First-principles data

Hf₄BCS₂ [P2/m] was studied in r²SCAN, where its atomic volume equals 15.4 Å3/atom.

Cd2Ga3AlIn2 [C2/m] was studied in PBEsol, where its atomic volume equals 20.5 Å3/atom.

Within PBEsol, Zn₇S₂Te₅ [R3m] is found to have an atomic volume of 25.3 Å3/atom.

Ti3N [R-3c] was studied in r²SCAN, where its atomic volume equals 13.8 Å3/atom.